[r2SCAN meta-GGA] BaFe3O6 (space group C2/m) (remark: the magnetic order is undecided): total magnetization per formula unit = 4.0 Bohr magnetons
[vdW-DF-cx] C15 ZrCr2 (space group Fd-3m): magnetic moment per formula unit = 0.00 μB
[r2SCAN+rVV10] NaReBr6 (space group C2/m): total magnetization per formula unit = 2.0 Bohr magnetons
[r2SCAN meta-GGA] Cs2NaLaP2 (space group P-4m2): magnetic moment = 0.00 μB/formula unit
[r2SCAN meta-GGA] Cu3CrS4 (space group P-43m): magnetic moment per formula unit = 1.00 μB
[r2SCAN meta-GGA] TlI (space group Fm-3m): net magnetic moment = 0.00 μB/formula unit
[r2SCAN meta-GGA] ZrAsSe (space group Immm): net magnetic moment = 0.00 μB per formula unit
[AM05] MgMnCoPt (space group P-42m) (remark: another spin order may be lower): total spin moment = 4.53 μB/formula unit